{"formula": "BaSrTi₂O₆", "sg": "P4/mmm, tetragonal", "case": "same cell size and shape as BaSrZr₂O₆", "xc": "r²SCAN", "remark": "doubtful", "average electron effective mass [m₀]": 0.73}
{"formula": "Sb₄SSe₃Te₂", "sg": "R3m, rhombohedral", "case": "-3% (0001) biaxial strain, out-of-plane dimension fixed", "xc": "r2SCAN+D3(BJ)", "remark": "doubtful: the gap is so narrow that the bands may be inverted", "average electron effective mass [m₀]": 0.20}
{"formula": "Er3CuSnS7", "sg": "P63", "xc": "r²SCAN", "average electron effective mass [m₀]": 0.68}
{"formula": "KRbRuO₂Cl₄", "sg": "I4̄m2, tetragonal", "xc": "GGA-PBEsol", "remark": "doubtful", "average electron effective mass [m₀]": 9.32}
{"formula": "C₂H₁₈F₆N₈O₂Si", "sg": "P1̄, triclinic", "xc": "r2SCAN+rVV10", "average electron effective mass [m₀]": 0.82}
{"formula": "Ba₂PuTcO₆", "sg": "Fm3̄m, cubic", "xc": "r²SCAN", "average electron effective mass [m₀]": 47.00}
{"formula": "NpSe₂Br₂", "sg": "C2/m, monoclinic", "xc": "r2SCAN+rVV10", "average electron effective mass [m₀]": 5.20}
{"formula": "Sr₃CaTe₄", "sg": "Cmmm, orthorhombic", "xc": "r2SCAN+rVV10", "average electron effective mass [m₀]": 0.37}
{"formula": "AgBi2Se3Cl", "sg": "P21/m", "xc": "r2SCAN+rVV10", "average electron effective mass [m₀]": 0.29}
{"formula": "CaSn2Te3", "sg": "P-3m1", "xc": "LDA", "average electron effective mass [m₀]": 0.15}
{"formula": "LaCoN3", "sg": "C2/m", "xc": "r²SCAN", "average electron effective mass [m₀]": 1.90}
{"formula": "Mg₅BeNiO₈", "sg": "Immm, orthorhombic", "xc": "TASK", "average electron effective mass [m₀]": 1.09}
{"formula": "La(BH₄)₃", "sg": "Fm3̄c, cubic", "xc": "r²SCAN", "average electron effective mass [m₀]": 29.00}
{"formula": "CoC₄O₄·4H₂O", "sg": "C2/c, monoclinic", "xc": "r2SCAN+U+rVV10", "average electron effective mass [m₀]": 3.90}
{"formula": "K₂NdIO₆", "sg": "Fm3̄m, cubic", "xc": "r²SCAN", "average electron effective mass [m₀]": 0.48}
{"formula": "BaSrCdP2", "sg": "Cmc21", "xc": "GGA-PBEsol", "remark": "doubtful", "average electron effective mass [m₀]": 0.18}